Calculated properties

Ag2HgSnSe3S (space group Cm); r2SCAN+rVV10; elastic stiffness constant C44: 13.5 GPa; elastic stiffness constant C55: 18.1 GPa; elastic stiffness constant C66: 5.6 GPa; elastic stiffness constant C15: 0.5 GPa; elastic stiffness constant C25: 2.1 GPa; elastic stiffness constant C35: 1.3 GPa
CaMn3O(PO4)3 (space group P21/m); r2SCAN+U; elastic stiffness constant C44: 46.0 GPa; elastic stiffness constant C55: 36.7 GPa; elastic stiffness constant C66: 55.1 GPa; elastic stiffness constant C15: -3.5 GPa; elastic stiffness constant C25: 0.0 GPa; elastic stiffness constant C35: 15.4 GPa
Nb3CuN (space group Cmcm); DFT-r2SCAN; elastic stiffness constant C11: 295 GPa; elastic stiffness constant C12: 222 GPa; elastic stiffness constant C13: 170 GPa; elastic stiffness constant C22: 308 GPa; elastic stiffness constant C23: 129 GPa; elastic stiffness constant C33: 359 GPa
C8H12CdCl2N6O6 (space group P-1); r2SCAN+rVV10; elastic stiffness constant C11: 26.9 GPa; elastic stiffness constant C12: 12.5 GPa; elastic stiffness constant C13: 14.1 GPa; elastic stiffness constant C22: 28.0 GPa; elastic stiffness constant C23: 16.9 GPa; elastic stiffness constant C33: 37.1 GPa
α-OsP4; DFT-r2SCAN; elastic stiffness constant C11: 292 GPa; elastic stiffness constant C12: 107 GPa; elastic stiffness constant C13: 118 GPa; elastic stiffness constant C22: 302 GPa; elastic stiffness constant C23: 112 GPa; elastic stiffness constant C33: 325 GPa
C2H5Cl3O (space group Pca2_1); r2SCAN+rVV10; elastic stiffness constant C11: 11.1 GPa; elastic stiffness constant C12: 8.4 GPa; elastic stiffness constant C13: 7.8 GPa; elastic stiffness constant C22: 12.8 GPa; elastic stiffness constant C23: 5.0 GPa; elastic stiffness constant C33: 12.7 GPa
Bi2Mo3O10(TeO3)2 (space group C2/c); DFT-r2SCAN; elastic stiffness constant C46: 11.6 GPa
ScMg5Pd6 (space group P2/m); DFT-r2SCAN; elastic stiffness constant C11: 164 GPa; elastic stiffness constant C12: 95.3 GPa; elastic stiffness constant C13: 56.2 GPa; elastic stiffness constant C22: 122 GPa; elastic stiffness constant C23: 94.7 GPa; elastic stiffness constant C33: 163 GPa
Fe2Sb (space group P4/nmm); DFT-r2SCAN; elastic stiffness constant C11: 157 GPa; elastic stiffness constant C12: 44.9 GPa; elastic stiffness constant C13: 68.3 GPa; elastic stiffness constant C33: 166 GPa; elastic stiffness constant C44: 39.8 GPa; elastic stiffness constant C66: 52.9 GPa
Sr3WO6 (space group C2/m); DFT-r2SCAN; elastic stiffness constant C11: 206 GPa; elastic stiffness constant C12: 49.4 GPa; elastic stiffness constant C13: 83.0 GPa; elastic stiffness constant C22: 182 GPa; elastic stiffness constant C23: 100 GPa; elastic stiffness constant C33: 194 GPa
Ba4Pb2Zn4B14O31 (space group P1); DFT-r2SCAN; elastic stiffness constant C24: 11.6 GPa; elastic stiffness constant C25: 0.9 GPa; elastic stiffness constant C26: -6.3 GPa; elastic stiffness constant C34: -0.2 GPa; elastic stiffness constant C35: 6.7 GPa; elastic stiffness constant C36: 5.5 GPa
V2O3F2 (space group P-1); r2SCAN+U; elastic stiffness constant C45: 1.8 GPa; elastic stiffness constant C46: -9.9 GPa; elastic stiffness constant C56: 6.4 GPa
MoGa (space group P4/nmm); DFT-r2SCAN; elastic stiffness constant C11: 294 GPa; elastic stiffness constant C12: 109 GPa; elastic stiffness constant C13: 138 GPa; elastic stiffness constant C33: 282 GPa; elastic stiffness constant C44: 109 GPa; elastic stiffness constant C66: 113 GPa
LaMg2Sb2 (space group P-3m1); r2SCAN+rVV10; elastic stiffness constant C11: 89.7 GPa; elastic stiffness constant C12: 36.1 GPa; elastic stiffness constant C13: 38.6 GPa; elastic stiffness constant C33: 84.1 GPa; elastic stiffness constant C44: 36.4 GPa; elastic stiffness constant C14: 10.0 GPa
Ca3Cu2Ga9 (space group Immm); DFT-r2SCAN; elastic stiffness constant C44: 59.9 GPa; elastic stiffness constant C55: 42.4 GPa
BaGeO3 (space group P-1); DFT-r2SCAN; elastic stiffness constant C11: 104 GPa; elastic stiffness constant C12: 29.8 GPa; elastic stiffness constant C13: 38.4 GPa; elastic stiffness constant C22: 85.6 GPa; elastic stiffness constant C23: 37.4 GPa; elastic stiffness constant C33: 79.8 GPa